GGA-PBEsol predicts that rhombohedral AlC3CrNb2 (space group No. 160) has a unit cell volume (hexagonal axes, 21 atoms) of 229.5 Å³.
r2SCAN+rVV10 predicts that Ca2PI (space group R-3m) has a volume of the conventional unit cell (hexagonal axes, Z = 3) of 350.8 Å³.